First-principles data

## K₂NaRuO₄ in #13
r2SCAN results
cell volume: 220.6 Å³
number of atoms in the cell: 16

## Ni₄FeGa₅ in #123
PET-OMat-S (machine-learned potential) results
unit cell volume (Z = 1): 122.9 Å³

## Ti₃NbNi₂Al₆ in #10
PBE results
unit cell volume: 180.4 Å³
number of formula units Z: 1

## CrMnB8 in P2/m
r2SCAN results
volume of the conventional unit cell (10 atoms): 72.60 Å³